Simulation summary

* Ag3CuSTe (P21, No. 4): HSE06+D3 computed band gap 0.84 eV
* Mg3CuAg4 (I4/mmm): DFT-r2SCAN worst-axis resistivity scaling figure of merit ρ_0 × λ 9.86 ×10⁻¹⁶ Ω m²
* amorphous silicon boron phosphorus oxide (B/(Si+B+P) = 0.3, P/(Si+B+P) = 0.24): r2SCAN+rVV10 (remark: a learned potential made the glass) density 2.25 g cm⁻³
* lithium niobium oxide (Li3NbO4) (I-43m, No. 217): DFT-HSE06 strong optical absorption onset E_onset at 10 μm⁻¹ 6.160 eV, reflectance R at λ = 589 nm 10.33 %, 589 nm refractive index 1.947, extinction coefficient k at 589 nm 0.000, 193 nm refractive index 2.942, extinction coefficient k at 193 nm 0.383
* monoclinic HO2Y, neutral Y vacancy (V_Y), Y-rich: DFT-r2SCAN formation energy before relaxation 16.03 eV, change in total magnetic moment 1 μB
* Mg4Zn3 (R-3): DFT-r2SCAN spectral extent of optical hyperbolicity 0.00 eV, mean ε2 over 800–2500 nm (interband only, no Drude term) 70
* CoPtZnAl (F-43m): DFT-r2SCAN logarithmic volume derivative of the magnetic moment 1.33, bulk modulus B 171 GPa
* double perovskite O6Sr2TaY: DFT-r2SCAN Ta a-axis RMS displacement at 298 K 0.056 Å, rms displacement u_rms of Ta along [010] at T = 298 K 0.056 Å, rms displacement of Ta along c at 298 K 0.055 Å, O a-axis RMS displacement at 298 K 0.088 Å, rms displacement u_rms of O along [010] at T = 298 K 0.092 Å, rms displacement of O along c at 298 K 0.091 Å
* Cu6Hf2TaAs6 (P-31m), +3% biaxial strain in the (11-20) plane: DFT-r2SCAN unit cell dimension a 6.833 Å, cell length c 6.570 Å, density 8.820 g cm⁻³, mean nearest-neighbour distance 2.480 Å, shortest As–neighbor distance in the first coordination shell 2.416 Å, longest As bond length in the first coordination shell 2.774 Å
* BMg3N3 (P4/mmm, No. 123), at T = 300 K: DFT-r2SCAN phonon frequency below which 50% of the heat is carried 152 cm⁻¹, phonon frequency below which 90% of the heat is carried 328 cm⁻¹
* intermetallic WZnAl2 (I-4m2, No. 119), under 5 GPa pressure: DFT-r2SCAN lowest q = 0 optical phonon frequency ν_opt (minus sign if imaginary) 145.0 cm⁻¹
* Zn(HSO4)2 (P21/c): DFT-r2SCAN ΔE_hull 0.0 meV per atom, cohesive energy per atom 4.05 eV/atom, density 2.97 g cm⁻³
* intermetallic Ba2Mg3In5 (100) surface (P-4m2, No. 115), BaMg2In2-terminated, with BaMgIn3 beneath: DFT-r2SCAN vacuum work function 3.50 eV
* platinum aluminum rhodium oxide (PtAlRhO6) (P-31c, No. 163): DFT-r2SCAN occupation n_5d per Pt atom 7.5, centroid of the occupied Pt 5d PDOS (E_F = 0) -4.57 eV, occupation n_3p per Al atom 0.6, centroid of the occupied Al 3p PDOS (E_F = 0) -5.50 eV, occupation n_4d per Rh atom 6.9, centroid of the occupied Rh 4d PDOS (E_F = 0) -3.55 eV
* Tl3PS4 (Pnma): r2SCAN+rVV10 mean Bader charge on thallium atoms 0.63 e, mean Bader charge on phosphorus atoms 1.55 e, mean Bader charge on sulfur atoms -0.86 e
* lanthanum gallium oxide (La4Ga6O15) (Ima2, No. 46): DFT-r2SCAN bulk/shear modulus ratio 2.57, v_l 5.77 km/s, shear sound velocity 2.92 km/s, mean acoustic wave velocity 3.27 km/s, Θ_D 409 K, κ_ph,min 1.1 W/m-K